compound & symmetry & functional & Sommerfeld coefficient [mJ/(mol K²)] \\
\hline
sudovikovite (platinum diselenide) & - & PBEsol with the coupling to phonons & 2.93 \\
B1 Nb3 Re3 Si2 & P-62m, #189 & PBEsol with the coupling to phonons & 22.51 \\
Po1 Te1 Th2 & Fm-3m, #225 & PBEsol with the coupling to phonons & 4.90 \\
Cu1 Si1 Zr4 & I422, #97 & PBEsol with the coupling to phonons & 21.64 \\